First-principles data

Compound, Space group, Method, Remark, Total magnetic moment [μB/formula unit]
Sr16Co7Nb8SbO48, C2/m, r2SCAN+U, -, 2.00
ZrRu6Si6, P6/mmm, TPSS, doubtful; another spin order may be lower, 0.95
Co₃Ru₂Br₁₂, "P31m, #157", r2SCAN+U, the magnetic order is undecided, 7.00
PuRu₃B₂, "P6/mmm, #191", DFT (r2SCAN), -, 4.04
CdInSn2O6, R3, DFT (r2SCAN), -, 0.00
CdIn₃₀TcSe₄₀S₈, "P1, #1", r2SCAN+rVV10, -, 0.00
LaBiO₄, "C2/c, #15", DFT (r2SCAN), -, 0.00
V₄AuAl₃, "Immm, #71", DFT (r2SCAN), -, 0.00
Au2HgGa2, P63/mmc, DFT (r2SCAN), -, 0.00
NdSBr, P21/c, DFT (PBEsol), other calculations of this phase find no net moment, 3.0
BaVS3, P63/mmc, DFT (PBEsol), -, 0.69
scandium carbodiimide (Sc₂(CN₂)₃), "P6/mmm, #191", DFT (r2SCAN), -, 0.00
CaGe₂O₅, "P1̄, #2", r2SCANh, -, 0.00
HgFeC₄N₄S₄, "I4̄, #82", WC, other calculations of this phase find no net moment, 4.00
Li2VTe2, P-4m2, DFT (PBEsol), another spin order may be lower, 3.0
Cd₃BeSe₄, "I4̄2m, #121", DFT (r2SCAN), -, 0.00
V₄Mn₂Ge₃C₃, "C2/c, #15", DFT (r2SCAN), -, 0.00
Au₄MnTe₄, "I4̄2m, #121", PBEsol+SOC, another spin order may be lower, 3.93
MnRh₂Ga, "I4/mmm, #139", TASK, another spin order may be lower, 4.55
Pt₂MgCoO₄, "P2/m, #10", DFT-LDA, -, 0.01
LuY₃Bi₈Ta₄O₂₈, "P2/m, #10", r2SCANh, -, 0.00
Sn3S13, Cm, r2SCAN+rVV10, -, 0.00
calcium-ferrite-type CaGa₂O₄, -, DFT (r2SCAN), -, 0.00
HgMnSSe, "R3m, #160", DFT (r2SCAN), -, 0.00
Sc₃Tc, "P4/mmm, #123", DFT (r2SCAN), -, 0.00
Ba2SrCl6, I4/mmm, r2SCAN+rVV10, -, 0.00
Fe4Ni3, I4/mmm, DFT (PBEsol), -, 12.45
EuMn₂P₂, "P3̄m1, #164", SOGGA, other calculations of this phase find no net moment, 10.32
CsCl-type LuAu, -, DFT-LDA, -, 0.00
La₂CoRhO₆, "R3̄, #148", DFT (r2SCAN), another spin order may be lower, 4.0
lutetium trihydroxide (Lu(OH)₃), "P6₃22, #182", r2SCAN+D4, -, 0.00
NaMgPS₄, "I4̄, #82", r2SCAN+rVV10, -, 0.00